Computed values

r2SCAN+rVV10 run on NdNiSnH (Pnma) finished: unit cell volume = 263.5 Å³, number of formula units Z = 4, volume per atom = 16.47 Å³
MS1 run on BeGeN2 (I-42d, tetragonal) finished: cell volume (16 atoms) = 146.6 Å³
optB86b-vdW run on YC (yttrium carbide) (C2/m, monoclinic) finished: unit cell volume = 284.5 Å³, number of atoms in the cell = 16
r2SCAN meta-GGA run on intermetallic Sr4Pd2Ag (Cm, monoclinic) finished: cell volume (28 atoms) = 912.8 Å³